Calculated properties

Fe9O10 (P-1)
functional: r2SCAN+U
average QTAIM atomic volume of Fe: 8.8 Å^3
average QTAIM atomic volume of O: 11.9 Å^3

CaSi2B2O8 (Pnma)
functional: r²SCAN
average QTAIM atomic volume of Ca: 12.4 Å^3
average QTAIM atomic volume of Si: 2.7 Å^3
average QTAIM atomic volume of B: 1.1 Å^3
average QTAIM atomic volume of O: 14.5 Å^3

K₃P₂Sc (No. 72)
functional: r2SCAN+rVV10
average QTAIM atomic volume of K: 25.1 Å^3
average QTAIM atomic volume of Sc: 12.3 Å^3
average QTAIM atomic volume of P: 49.6 Å^3

Ce2NHCl2 (Ibam)
functional: r²SCAN
average QTAIM atomic volume of Ce: 19.8 Å^3
average QTAIM atomic volume of N: 13.7 Å^3
average QTAIM atomic volume of H: 9.5 Å^3
average QTAIM atomic volume of Cl: 26.5 Å^3

C₃Ti₂Zr₂ (No. 12)
functional: r²SCAN
average QTAIM atomic volume of Zr: 14.0 Å^3
average QTAIM atomic volume of Ti: 11.1 Å^3
average QTAIM atomic volume of C: 14.5 Å^3

Hf₃NbRu₂ (No. 123)
functional: r²SCAN
average QTAIM atomic volume of Hf: 14.3 Å^3
average QTAIM atomic volume of Nb: 21.8 Å^3
average QTAIM atomic volume of Ru: 21.4 Å^3

Au₂HfZn₈ (No. 71)
functional: r²SCAN
average QTAIM atomic volume of Hf: 14.3 Å^3
average QTAIM atomic volume of Au: 22.2 Å^3
average QTAIM atomic volume of Zn: 14.6 Å^3

Ca4Cu3Zn2P5 (P63/mmc)
functional: r²SCAN
average QTAIM atomic volume of Ca: 13.2 Å^3
average QTAIM atomic volume of Cu: 16.0 Å^3
average QTAIM atomic volume of Zn: 14.0 Å^3
average QTAIM atomic volume of P: 26.2 Å^3

CaPS4 (P-1)
functional: r2SCAN+rVV10
average QTAIM atomic volume of Ca: 14.0 Å^3
average QTAIM atomic volume of P: 10.1 Å^3
average QTAIM atomic volume of S: 31.0 Å^3

Al₄Ba₂IrPt (No. 38)
functional: r²SCAN
average QTAIM atomic volume of Ba: 29.1 Å^3
average QTAIM atomic volume of Ir: 40.9 Å^3
average QTAIM atomic volume of Pt: 39.0 Å^3
average QTAIM atomic volume of Al: 14.0 Å^3

Ag2HgHF6 (Pc)
functional: r²SCAN
average QTAIM atomic volume of Ag: 17.9 Å^3
average QTAIM atomic volume of Hg: 21.0 Å^3
average QTAIM atomic volume of H: 0.9 Å^3
average QTAIM atomic volume of F: 14.7 Å^3

AcNaO₂ (No. 141)
functional: r²SCAN
average QTAIM atomic volume of Na: 10.0 Å^3
average QTAIM atomic volume of Ac: 23.0 Å^3
average QTAIM atomic volume of O: 20.0 Å^3